Simulation summary

With GGA-PBEsol, we obtain for TiTaGe$_{2}$ in Cmmm, orthorhombic a unit-cell volume (Z = 2) of 128.2 Å³ and a volume per atom of 16.02 Å³.